Simulation summary

Formula; Space group; Theory; Remark; Net moment per formula unit [μB]
Co2PdO4; P-3m1; DFT-r2SCAN; the magnetic order is undecided; 0.00
InTaO (indium tantalum oxide); C2/m; DFT-r2SCAN; -; 0.00
SrCa₂Fe₆O₁₂ (strontium calcium iron oxide); P6̄; PBE+U; -; 0.00
Ga₂₇As₂₆Te; F4̄3m; DFT-r2SCAN; -; 0.00
Li₃Pa₂USe₆ (lithium protactinium uranium selenide); C2/m; DFT-r2SCAN; -; 0.00
BaTm₂O₄ (barium thulium oxide); P6̄; DFT-r2SCAN; 4f moments left out; 0.00
Zr₃Co₃In intermetallic; Cmcm; DFT-r2SCAN; -; 0.00
CsCeCdSe₃ (cesium cerium cadmium selenide); Cmcm; SCAN; in its own antiferromagnetic order; 0.00